SrScMg2 (space group P4/mmm) by r2SCAN → closest Sc–Mg contact distance 3.15 angstrom, closest Sr–Mg contact distance 3.61 angstrom
Hf₂ZrN₄ (space group Cmcm, No. 63) by r2SCAN → closest Hf–N contact distance 2.14 angstrom, closest Zr–N contact distance 2.14 angstrom
Rb₃V₃O₈ (space group P-3m1, No. 164) by r2SCAN+U → closest V–O contact distance 1.65 angstrom, closest Rb–O contact distance 2.75 angstrom
AuIn2S3Cl (space group R-3m) by r2SCAN → closest Au–S contact distance 2.42 angstrom, closest In–S contact distance 2.59 angstrom, closest In–Cl contact distance 2.74 angstrom